First-principles data

Compound & Space group & Theory & Interband ε2 (0.5 eV) & Interband ε2 (0.75 eV) & Interband ε2 (1 eV) & Interband ε2 (1.25 eV) & Interband ε2 (1.5 eV) & Interband ε2 (2 eV) \\
\hline
tetragonal NiRh$_{5}$Al$_{4}$ & P4/mmm & r2SCAN & 32 & 25 & 31 & 28 & 27 & 23 \\